First-principles data

Within PBEsol, SrMoO4 (strontium molybdate) [#14] is found to have a volume of the conventional unit cell (Z = 4) of 367.2 Å³. Within PBEsol, K2LiScCl6 [#87] is found to have a volume of the conventional unit cell (20 atoms) of 481.9 Å³. CsRb3Tl2In2Te4 [Pm] was studied in PBEsol, where its volume of the conventional unit cell (12 atoms) equals 493.8 Å³. Bi6ZnP2O14F2 [#15] was studied in r2SCAN, where its volume of the conventional unit cell equals 1483 Å³, its number of formula units Z equals 4 and its volume per atom equals 14.83 Å³. HfZr2Ni4Ge2Si2 [Immm] was studied in r2SCAN, where its volume of the conventional unit cell (22 atoms) equals 317.6 Å³. Within LDA, Cs2SnCd2Te4 [C2/m] is found to have a volume of the conventional unit cell (Z = 2) of 636.1 Å³. HfSi3O8 [#156] was studied in r2SCAN, where its volume of the conventional unit cell (12 atoms) equals 235.3 Å³ and its volume per atom equals 19.61 Å³. Cd2HgS2Se [#156] was studied in PBE+D3(BJ), where its volume of the conventional unit cell (6 atoms) equals 161.3 Å³. Within PBEsol, Ga2Se2Te [#109] is found to have a volume of the conventional unit cell (Z = 4) of 566.1 Å³ and a volume per atom of 28.30 Å³. CdZn [#187] was studied in PBE, where its volume of the conventional unit cell equals 37.68 Å³ and its number of formula units Z equals 1. W2S3Te [Pmc21] was studied in CHGNet 0.3.0+D3(BJ) (machine-learned potential), where its volume of the conventional unit cell equals 227.2 Å³, its number of atoms in the cell equals 12 and its volume per atom equals 18.93 Å³. Rb3La3NpO8 [#166] was studied in r2SCAN, where its volume of the conventional unit cell (hexagonal axes, 45 atoms) equals 930.2 Å³. Mg2SiO4 (magnesium orthosilicate) [#164] was studied in r2SCAN+D3(BJ), where its volume of the conventional unit cell equals 144.0 Å³, its number of atoms in the cell equals 14 and its volume per atom equals 10.28 Å³. Li3CuSi [#187] was studied in r2SCAN+rVV10, where its volume of the conventional unit cell (Z = 1) equals 80.10 Å³. Within PBEsol, La2PtVO6 [#123] is found to have a volume of the conventional unit cell (Z = 1) of 123.6 Å³. Y3InS6 [#146] was studied in r2SCAN, where its volume of the conventional unit cell (hexagonal axes, 30 atoms) equals 739.2 Å³. TaNbSb2 [#44] was studied in PBE, where its volume of the conventional unit cell equals 174.0 Å³, its number of atoms in the cell equals 8 and its volume per atom equals 21.75 Å³. Within SevenNet-l3i5 (machine-learned potential), Nd2VCrO6 [#123] is found to have a volume of the conventional unit cell of 120.4 Å³ and a number of formula units Z of 1. Within r2SCAN, K3CdAsTe [Pmc21] is found to have a volume of the conventional unit cell (Z = 2) of 412.4 Å³. MgHgTh2N4 [#25] was studied in HSE06, where its volume of the conventional unit cell equals 130.3 Å³ and its number of atoms in the cell equals 8. Within r2SCAN, AlPaTiO6 [P312] is found to have a volume of the conventional unit cell (Z = 1) of 102.1 Å³. Within PBE, pyrite-type osmium disulfide [#205] is found to have a volume of the conventional unit cell (Z = 4) of 181.5 Å³. La2MnFe3As4 [#115] was studied in PBEsol (remark: not the ground state), where its volume of the conventional unit cell (Z = 1) equals 168.3 Å³. Within Stillinger-Weber (force field), Cd6SSe5 [P3m1] is found to have a volume of the conventional unit cell (12 atoms) of 326.3 Å³.